[r²SCAN+rVV10] orthorhombic CuGdSrSe3 (Pnma): unit cell volume = 588.2 Å³, number of formula units Z = 4
[PBEsol] LaCu2Si2 (I4/mmm): conventional cell volume (Z = 2) = 165.8 Å³
[PBEsol] tetragonal Mn2As (P4/nmm): cell volume = 78.30 Å³, number of atoms in the cell = 6
[r²SCAN+rVV10] triclinic Pd3As5Br21 (P-1): unit-cell volume = 1824 Å³, number of atoms in the cell = 58
[MACE-MPA-0 (machine-learned potential)] MgGeAs2 (I-42d): cell volume V = 410.2 Å³, number of atoms in the cell = 16, volume per atom = 25.64 Å³
[PBE] orthorhombic MnTiSi (Pnma): volume of the unit cell = 162.8 Å³, number of formula units Z = 4
[PBEsol] orthorhombic Ni2PtFe (Pmm2): unit cell volume (12 atoms) = 143.7 Å³
[PET-MAD-S 1.6 (machine-learned potential)] trigonal SnPdAuIn (P3m1): unit-cell volume (Z = 1) = 84.87 Å³